Computed values

Task: estimate the DFT-r2SCAN result for intermetallic ScCu5Zn2 in P4/mmm.
Answer: atomic volume 13.3 A^3/atom

Q: What does DFT-r2SCAN give for layered LiRhO2?
A: The formation energy from the elements is -1.43 eV atom⁻¹.

Q: What does DFT-r2SCAN give for Mn2CoB2 in Cmmm?
A: The modulus of elasticity in shear is 162 GPa, the Young's modulus of elasticity is 391 GPa, the Poisson's ratio σ is 0.20, the crystal density is 6.89 g cm⁻³, the bulk modulus under hydrostatic loading is 218 GPa and the A_U is 0.17.

Q: What does TPSS give for AuS in P21/c?
A: The theoretical energy gap is 0.35 eV.